YVF₆ (Fm3̄m, cubic) / HSE06 hybrid DFT / theoretical band gap 3.53 eV
C₂₄H₂₀O₁₀S₂ (P1̄, triclinic) / r2SCAN+rVV10 / theoretical band gap 2.51 eV